SnTe (space group Pnma), fluorine substitutional on tellurium (F_Te), in the growth that favours it most by r2SCAN+rVV10 with HSE06 band edges → formation energy at the VBM for charge state +1 0.79 eV, formation energy at the VBM for charge state 0 1.25 eV, formation energy at the VBM for charge state -1 1.79 eV
NaPr(SeO4)2 (space group P-1), Na on Pr's site, in equilibrium with the phases into which the crystal would decompose by r2SCAN with HSE06 band edges (remark: further charges may be stable) → formation energy at the VBM for charge state -1 4.31 eV, formation energy at the VBM for charge state -2 6.59 eV
Cu2SrO4 (space group I41/a), oxygen self-interstitial (O_i), in equilibrium with the phases into which the crystal would decompose by r2SCAN with HSE06 band edges (remark: further charges may be stable) → formation energy at the VBM for charge state 0 2.44 eV
Ca5Ge3O11 (space group P-1), calcium antisite on the germanium site (Ca_Ge), site 2i at 0.45 0.43 0.27, in the growth that favours it most by r2SCAN with HSE06 band edges (remark: further charges may be stable) → formation energy at the VBM for charge state +3 0.82 eV, formation energy at the VBM for charge state +2 1.10 eV, formation energy at the VBM for charge state +1 2.48 eV, formation energy at the VBM for charge state 0 4.01 eV, formation energy at the VBM for charge state -1 5.47 eV, formation energy at the VBM for charge state -2 8.25 eV
CoP2 (space group P21/c), sulfur substitutional on phosphorus (S_P), site 4e at 0.34 0.63 0.13, in the growth that favours it most by r2SCAN with HSE06 band edges → formation energy at the VBM for charge state +1 -0.20 eV, formation energy at the VBM for charge state 0 0.55 eV
Ga2BaGe2O8 (space group P21/c), oxygen monovacancy (V_O), site 4e at 0.01 0.08 0.3, in the growth that favours it most by r2SCAN with HSE06 band edges (remark: further charges may be stable) → formation energy at the VBM for charge state +2 -3.86 eV, formation energy at the VBM for charge state +1 -0.86 eV, formation energy at the VBM for charge state 0 0.77 eV
BeCu2SiS4 (space group I-42m), aluminum substitutional on silicon (Al_Si), in the growth that favours it most by r2SCAN with HSE06 band edges → formation energy at the VBM for charge state 0 1.21 eV, formation energy at the VBM for charge state -1 1.24 eV
gamma-TeO2 (space group P212121), O vacancy, site 4a at 0.23 0.36 0.54, in the growth that favours it most by r2SCAN with HSE06 band edges (remark: further charges may be stable) → formation energy at the VBM for charge state +2 -2.71 eV, formation energy at the VBM for charge state +1 -0.61 eV, formation energy at the VBM for charge state 0 1.18 eV
Zn4B6O13 (space group I-43m), zinc self-interstitial (Zn_i), in the growth that favours it most by r2SCAN with HSE06 band edges (remark: further charges may be stable) → formation energy at the VBM for charge state +2 -3.37 eV, formation energy at the VBM for charge state 0 3.49 eV
CdMgSi2P4 (space group I-4), lithium substitutional on magnesium (Li_Mg), in the growth that favours it most by r2SCAN with HSE06 band edges (remark: further charges may be stable) → formation energy at the VBM for charge state +2 1.93 eV, formation energy at the VBM for charge state +1 1.60 eV, formation energy at the VBM for charge state 0 1.33 eV, formation energy at the VBM for charge state -1 1.54 eV
CoPSe (space group Pbca), cobalt monovacancy (V_Co), in the growth that favours it most by r2SCAN with HSE06 band edges (remark: further charges may be stable) → formation energy at the VBM for charge state 0 2.75 eV, formation energy at the VBM for charge state -1 3.52 eV
CuP10 (space group P-1), phosphorus monovacancy (V_P), site 2i at 0.17 0.13 0.01, in the growth that favours it most by r2SCAN+rVV10 with HSE06 band edges → formation energy at the VBM for charge state 0 2.12 eV, formation energy at the VBM for charge state -1 2.55 eV
ZnMg5O6 (space group C2/m), lithium substitutional on zinc (Li_Zn), in the growth that favours it most by r2SCAN with HSE06 band edges (remark: further charges may be stable) → formation energy at the VBM for charge state 0 1.19 eV, formation energy at the VBM for charge state -1 1.94 eV
Cs2C2O4 (space group P21/c), carbon monovacancy (V_C), site 4e at 0.33 0.61 0.67, in the growth that favours it most by r2SCAN with HSE06 band edges (remark: further charges may be stable) → formation energy at the VBM for charge state +1 2.02 eV, formation energy at the VBM for charge state 0 3.06 eV, formation energy at the VBM for charge state -1 5.74 eV, formation energy at the VBM for charge state -2 10.19 eV
BiIn3Te6 (space group P21/m), interstitial In, in the growth that favours it most by r2SCAN+rVV10 with HSE06 band edges → formation energy at the VBM for charge state +2 1.12 eV, formation energy at the VBM for charge state +1 0.99 eV, formation energy at the VBM for charge state 0 1.23 eV, formation energy at the VBM for charge state -1 1.57 eV
BaAgSF (space group P4/nmm), F on S's site, in the growth that favours it most by r2SCAN with HSE06 band edges (remark: further charges may be stable) → formation energy at the VBM for charge state 0 1.96 eV, formation energy at the VBM for charge state -1 3.32 eV